First-principles data

Task: estimate the r2SCAN result for Pd2HfAl (P63/mmc).
Answer: electronic density of states N(EF) with SO coupling 0.57 per eV per atom

Q: What does r2SCAN give for EuCuP (P63/mmc) (remark: metallic, and in good metals electrons carry most of the heat)?
A: The bulk-to-shear modulus ratio is 1.41, the longitudinal wave speed cL is 4.70 km s⁻¹, the shear sound velocity is 2.84 km s⁻¹, the Debye sound velocity vD is 3.14 km s⁻¹, the Debye temperature (ΘD) is 347 K and the minimum phonon thermal conductivity is 0.80 W/mK.

Task: estimate the r2SCAN+rVV10 result for C18H24CuN2O16S2 (P-1).
Answer: electron band mass 12.00 m_0

Task: estimate the r2SCAN+rVV10 result for amorphous Al-doped SiO₂ (10 cation % Al) (remark: a learned potential made the glass).
Answer: k_min(300 K) in the Cahill-Pohl model 1.0 W/mK, high-temperature limit of the Cahill-Pohl minimum thermal conductivity 1.2 W/mK, compressional wave velocity 5.87 km s⁻¹ and shear wave velocity 3.55 km s⁻¹

Task: estimate the r2SCAN result for trigonal RbGdMo₂O₈ (P3̄m1, No. 164).
Answer: net spin moment 0.58 Bohr magnetons per atom

Task: estimate the PBE0 result for a Mg-for-Hf substitution neighboring a Ca-for-Hf substitution in monoclinic HfO₂ (remark: the host may rearrange around Ca_Hf–Mg_Hf(-2)).
Answer: binding energy (Ca_Hf²⁻ + Mg_Hf⁰ → (Ca_Hf-Mg_Hf)²⁻, energy released on pairing) 0.81 eV

Q: What does r2SCAN give for monoclinic TlH₂Cl₃ (C2/c, No. 15)?
A: The avg. Bader charge (Tl) is 0.80 e, the avg. Bader charge (H) is 0.40 e and the avg. Bader charge (Cl) is -0.53 e.

Q: What does r2SCAN give for YAuIn5 (P4/mmm)?
A: The Drude plasma frequency is 5.69 eV, the Fermi velocity vF (rms) is 9.16 ×10⁵ m/s, the product of electrical resistivity ρ and carrier mean free path λ is 14.6 ×10⁻¹⁶ Ω m², the lowest free-carrier plasma energy is 4.97 eV, the maximum plasma frequency is 6.02 eV and the ρ0λ along the best axis is 13.3 ×10⁻¹⁶ Ω m².

Q: What does HSE06 give for monoclinic CsTlO₂ (C2/m, No. 12)?
A: The bulk modulus B is 83 GPa.

Q: What does r2SCAN give for monoclinic PtSc₆Se₃S₂ (C2/m, No. 12)?
A: The wavelength at the reflectance minimum is 400 nm and the reflectance at the dip minimum is 16 %.

Task: estimate the r2SCAN with spin–orbit coupling result for holes in AgCuTiTe3 (C2/m) (remark: The undoped crystal's own electrons and holes change the coefficient by 10 μV/K or more up to 10¹⁹ per cm³ at 300 K, up to 10²⁰ at 600 K and up to 10²⁰ at 900 K, and the second set's often at heavier doping and lower temperature too. Those values hang on the gap, and on giving electrons and holes the same relaxation time. r2SCAN usually makes a gap too narrow. HSE06 gives these bands a gap of 0.46 eV).
Answer: thermoelectric power at 600 K and a carrier density of 1e+18 cm⁻³ 42 μV K⁻¹, thermoelectric power at 600 K and a carrier density of 1e+19 cm⁻³ 57 μV K⁻¹, thermoelectric power at 600 K and a carrier density of 1e+20 cm⁻³ 140 μV K⁻¹ and thermoelectric power at 600 K and a carrier density of 1e+21 cm⁻³ 82 μV K⁻¹

Q: What does r2SCAN give for La2Cu3Sn6 (Cmcm)?
A: The La 5d PDOS at EF (states/eV/La atom) is 0.40, the La 4f PDOS at EF (states/eV/La atom) is 0.093, the Cu 3d PDOS at EF (states/eV/Cu atom) is 0.095, the Sn 5s PDOS at EF (states/eV/Sn atom) is 0.037 and the Sn 5p PDOS at EF (states/eV/Sn atom) is 0.26.

Q: What does r2SCAN give for V3Ir4Al8 (Pm-3m)?
A: The ε″ (interband, 3 eV) is 9.4 and the ε″ (interband, 5 eV) is 7.8.

Task: estimate the r2SCAN+rVV10 with HSE06 band edges result for a Mn-for-Sb substitution in monoclinic Sb₂S₃ (C2/m, No. 12) (site 4i at 0.25 0 0.68, in the growth that favours it most).
Answer: formation energy at the VBM for charge state -3 4.47 eV and formation energy at the VBM for charge state -4 6.57 eV

Q: What does r2SCAN give for the Cu/diamond (110) metal-semiconductor junction?
A: The interface energy per unit area is 4.51 J m-2.

Task: estimate the r2SCAN+rVV10 result for C11H10ClNO2S (P-1).
Answer: elastic modulus c24 0.2 GPa, elastic modulus c25 -0.9 GPa, elastic modulus c26 2.9 GPa, elastic modulus c34 5.4 GPa, elastic modulus c35 0.6 GPa and elastic modulus c36 -1.7 GPa